Nb4RhPt3 (space group C2/m)
functional: r2SCAN
energy above the convex hull: 0.0 meV atom⁻¹
crystal binding energy relative to isolated atoms: 6.69 eV per atom
total density of states (TDOS) at EF: 0.58 per eV per atom
bare Sommerfeld coefficient: 10.96 mJ/(mol K²)
ρ: 13.74 g/cm^3
ΔHf (incl. SOC): -0.661 eV per atom

SrTl2 (space group P63/mmc)
functional: r2SCAN
energy above the convex hull: 0.0 meV atom⁻¹
crystal binding energy relative to isolated atoms: 2.43 eV per atom
total density of states (TDOS) at EF: 0.18 per eV per atom
bare Sommerfeld coefficient: 1.32 mJ/(mol K²)
ρ: 8.72 g/cm^3
ΔHf (incl. SOC): -0.504 eV per atom

CrNi2Pd (space group P4/mmm)
functional: r2SCAN
energy above the convex hull: 98 meV atom⁻¹
crystal binding energy relative to isolated atoms: 4.20 eV per atom
total density of states (TDOS) at EF: 0.79 per eV per atom
bare Sommerfeld coefficient: 7.40 mJ/(mol K²)
ρ: 9.32 g/cm^3

Hf2ZrNiPd3As4 (space group Pm)
functional: r2SCAN
energy above the convex hull: 22 meV atom⁻¹
crystal binding energy relative to isolated atoms: 5.11 eV per atom
total density of states (TDOS) at EF: 0.10 per eV per atom
bare Sommerfeld coefficient: 2.5 mJ/(mol K²)
ρ: 9.73 g/cm^3
ΔHf (incl. SOC): -0.844 eV per atom

W5RhIr4 (space group P4/mmm)
functional: r2SCAN
energy above the convex hull: 14 meV atom⁻¹
crystal binding energy relative to isolated atoms: 7.64 eV per atom
total density of states (TDOS) at EF: 0.40 per eV per atom
bare Sommerfeld coefficient: 9.5 mJ/(mol K²)
ρ: 20.04 g/cm^3
ΔHf (incl. SOC): -0.257 eV per atom

La2Rh3IrSn4 (space group P-4m2)
functional: r2SCAN
energy above the convex hull: 11 meV atom⁻¹
crystal binding energy relative to isolated atoms: 5.21 eV per atom
total density of states (TDOS) at EF: 0.63 per eV per atom
bare Sommerfeld coefficient: 14.8 mJ/(mol K²)
ρ: 9.54 g/cm^3
ΔHf (incl. SOC): -0.772 eV per atom

Hf2Ni3Rh3 (space group Pmmm)
functional: r2SCAN
energy above the convex hull: 0.0 meV atom⁻¹
crystal binding energy relative to isolated atoms: 6.03 eV per atom
total density of states (TDOS) at EF: 0.42 per eV per atom
bare Sommerfeld coefficient: 7.92 mJ/(mol K²)
ρ: 12.53 g/cm^3
ΔHf (incl. SOC): -0.654 eV per atom

Sc6Ru5Ga (space group Immm)
functional: r2SCAN
energy above the convex hull: 0.0 meV atom⁻¹
crystal binding energy relative to isolated atoms: 5.52 eV per atom
total density of states (TDOS) at EF: 0.36 per eV per atom
bare Sommerfeld coefficient: 10.2 mJ/(mol K²)
ρ: 7.04 g/cm^3

Ca5IrAu2 (space group Pbam)
functional: r2SCAN
energy above the convex hull: 38 meV atom⁻¹
crystal binding energy relative to isolated atoms: 3.62 eV per atom
total density of states (TDOS) at EF: 0.38 per eV per atom
bare Sommerfeld coefficient: 7.20 mJ/(mol K²)
ρ: 6.09 g/cm^3
ΔHf (incl. SOC): -0.567 eV per atom

Ra2ScCmO6 (space group Fm-3m)
functional: r2SCAN
energy above the convex hull: 9 meV atom⁻¹
crystal binding energy relative to isolated atoms: 5.81 eV per atom
total density of states (TDOS) at EF: 0.26 per eV per atom
bare Sommerfeld coefficient: 0.73 ×10⁻⁴ k_B/K per atom
ρ: 8.86 g/cm^3
M_tot: 5 μB per formula unit

ordered BaGe0.5Si0.5 (space group P21/m)
functional: r2SCAN
energy above the convex hull: 6 meV atom⁻¹
crystal binding energy relative to isolated atoms: 3.77 eV per atom
total density of states (TDOS) at EF: 0.23 per eV per atom
bare Sommerfeld coefficient: 1.08 mJ/(mol K²)
ρ: 4.82 g/cm^3

Sr4CuGa3 (space group Pmm2)
functional: r2SCAN
energy above the convex hull: 43 meV atom⁻¹
crystal binding energy relative to isolated atoms: 2.81 eV per atom
total density of states (TDOS) at EF: 0.75 per eV per atom
bare Sommerfeld coefficient: 14.08 mJ/(mol K²)
ρ: 4.24 g/cm^3

YbMgGe (space group Pnma)
functional: r2SCAN
energy above the convex hull: 10 meV atom⁻¹
crystal binding energy relative to isolated atoms: 3.20 eV per atom
total density of states (TDOS) at EF: 0.69 per eV per atom
bare Sommerfeld coefficient: 4.89 mJ/(mol K²)
ρ: 6.70 g/cm^3
ΔHf (incl. SOC): -0.665 eV per atom

GeNb3S6 (space group P63/mcm)
functional: r2SCAN
energy above the convex hull: 0.0 meV atom⁻¹
crystal binding energy relative to isolated atoms: 5.21 eV per atom
total density of states (TDOS) at EF: 0.29 per eV per atom
bare Sommerfeld coefficient: 6.8 mJ/(mol K²)
ρ: 4.56 g/cm^3
experiment: GeNb3S6 (2H-NbS2 superstructure, hexagonal): density 4.64 g/cm³ (calculated from lattice parameters, X-ray)

AgZn7Ga4 (space group P-3m1)
functional: r2SCAN
energy above the convex hull: 75 meV atom⁻¹
crystal binding energy relative to isolated atoms: 1.98 eV per atom
total density of states (TDOS) at EF: 0.28 per eV per atom
bare Sommerfeld coefficient: 8.0 mJ/(mol K²)
ρ: 7.44 g/cm^3

Pt2Te (space group Cmcm)
functional: r2SCAN+rVV10
energy above the convex hull: 85 meV atom⁻¹
crystal binding energy relative to isolated atoms: 5.08 eV per atom
total density of states (TDOS) at EF: 0.64 per eV per atom
bare Sommerfeld coefficient: 4.53 mJ/(mol K²)
ρ: 13.85 g/cm^3
ΔHf (incl. SOC): -0.125 eV per atom

AuGa2Te4 (space group P-42m)
functional: r2SCAN+rVV10
energy above the convex hull: 50 meV atom⁻¹
crystal binding energy relative to isolated atoms: 3.09 eV per atom
total density of states (TDOS) at EF: 0.45 per eV per atom
bare Sommerfeld coefficient: 7.49 mJ/(mol K²)
ρ: 6.62 g/cm^3
ΔHf (incl. SOC): -0.244 eV per atom

Ca2Cu5Al5 (space group Pmmm)
functional: r2SCAN
energy above the convex hull: 6 meV atom⁻¹
crystal binding energy relative to isolated atoms: 3.80 eV per atom
total density of states (TDOS) at EF: 0.36 per eV per atom
bare Sommerfeld coefficient: 10.1 mJ/(mol K²)
ρ: 4.48 g/cm^3

SrCu2Au3 (space group P6/mmm)
functional: r2SCAN
energy above the convex hull: 46 meV atom⁻¹
crystal binding energy relative to isolated atoms: 3.69 eV per atom
total density of states (TDOS) at EF: 0.45 per eV per atom
bare Sommerfeld coefficient: 6.42 mJ/(mol K²)
ρ: 11.67 g/cm^3
ΔHf (incl. SOC): -0.398 eV per atom

PdAuBi (space group Cmcm)
functional: r2SCAN
energy above the convex hull: 50 meV atom⁻¹
crystal binding energy relative to isolated atoms: 3.42 eV per atom
total density of states (TDOS) at EF: 0.30 per eV per atom
bare Sommerfeld coefficient: 2.10 mJ/(mol K²)
ρ: 13.71 g/cm^3
ΔHf (incl. SOC): -0.100 eV per atom

ZrNbMn2 (space group P4/mmm)
functional: r2SCAN
energy above the convex hull: 157 meV atom⁻¹
crystal binding energy relative to isolated atoms: 4.62 eV per atom
total density of states (TDOS) at EF: 0.91 per eV per atom
bare Sommerfeld coefficient: 8.60 mJ/(mol K²)
ρ: 7.01 g/cm^3

VPd3Au2 (space group Cmmm)
functional: r2SCAN
energy above the convex hull: 0.0 meV atom⁻¹
crystal binding energy relative to isolated atoms: 4.18 eV per atom
total density of states (TDOS) at EF: 0.53 per eV per atom
bare Sommerfeld coefficient: 7.50 mJ/(mol K²)
ρ: 13.56 g/cm^3
ΔHf (incl. SOC): -0.221 eV per atom

Sc2TiRu3 (space group P4/mmm)
functional: r2SCAN
energy above the convex hull: 4 meV atom⁻¹
crystal binding energy relative to isolated atoms: 5.94 eV per atom
total density of states (TDOS) at EF: 0.58 per eV per atom
bare Sommerfeld coefficient: 8.28 mJ/(mol K²)
ρ: 7.82 g/cm^3

Sc3Zn2Ga4 (space group C2/m)
functional: r2SCAN
energy above the convex hull: 19 meV atom⁻¹
crystal binding energy relative to isolated atoms: 3.53 eV per atom
total density of states (TDOS) at EF: 0.47 per eV per atom
bare Sommerfeld coefficient: 9.99 mJ/(mol K²)
ρ: 5.80 g/cm^3

ScHf5Fe6 (space group Immm)
functional: r2SCAN
energy above the convex hull: 95 meV atom⁻¹
crystal binding energy relative to isolated atoms: 5.42 eV per atom
total density of states (TDOS) at EF: 0.19 per eV per atom
bare Sommerfeld coefficient: 5.3 mJ/(mol K²)
ρ: 11.63 g/cm^3
ΔHf (incl. SOC): -0.110 eV per atom

ZrNbFe (space group Amm2)
functional: r2SCAN
energy above the convex hull: 89 meV atom⁻¹
crystal binding energy relative to isolated atoms: 5.61 eV per atom
total density of states (TDOS) at EF: 0.84 per eV per atom
bare Sommerfeld coefficient: 5.91 mJ/(mol K²)
ρ: 7.57 g/cm^3

TaNb3In (space group C2/m)
functional: r2SCAN
energy above the convex hull: 57 meV atom⁻¹
crystal binding energy relative to isolated atoms: 5.94 eV per atom
total density of states (TDOS) at EF: 0.99 per eV per atom
bare Sommerfeld coefficient: 11.65 mJ/(mol K²)
ρ: 10.18 g/cm^3
ΔHf (incl. SOC): -0.016 eV per atom

V2CoPt3 (space group Cmmm)
functional: r2SCAN
energy above the convex hull: 56 meV atom⁻¹
crystal binding energy relative to isolated atoms: 5.66 eV per atom
total density of states (TDOS) at EF: 0.72 per eV per atom
bare Sommerfeld coefficient: 10.14 mJ/(mol K²)
ρ: 14.74 g/cm^3
ΔHf (incl. SOC): -0.470 eV per atom

Pt2AuGa (space group P4/mmm)
functional: r2SCAN
energy above the convex hull: 46 meV atom⁻¹
crystal binding energy relative to isolated atoms: 4.79 eV per atom
total density of states (TDOS) at EF: 0.23 per eV per atom
bare Sommerfeld coefficient: 2.16 mJ/(mol K²)
ρ: 17.62 g/cm^3
ΔHf (incl. SOC): -0.356 eV per atom

FePtCu (space group P21/m)
functional: r2SCAN
energy above the convex hull: 57 meV atom⁻¹
crystal binding energy relative to isolated atoms: 4.92 eV per atom
total density of states (TDOS) at EF: 0.49 per eV per atom
bare Sommerfeld coefficient: 3.48 mJ/(mol K²)
ρ: 13.2 g/cm^3
ΔHf (incl. SOC): -0.165 eV per atom

SrPdAuGa2 (space group P4/nmm)
functional: r2SCAN
energy above the convex hull: 0.0 meV atom⁻¹
crystal binding energy relative to isolated atoms: 3.71 eV per atom
total density of states (TDOS) at EF: 0.39 per eV per atom
bare Sommerfeld coefficient: 4.55 mJ/(mol K²)
ρ: 8.52 g/cm^3
ΔHf (incl. SOC): -0.724 eV per atom

La2Zn2Ga (space group Cmmm)
functional: r2SCAN
energy above the convex hull: 61 meV atom⁻¹
crystal binding energy relative to isolated atoms: 3.18 eV per atom
total density of states (TDOS) at EF: 0.89 per eV per atom
bare Sommerfeld coefficient: 10.50 mJ/(mol K²)
ρ: 6.61 g/cm^3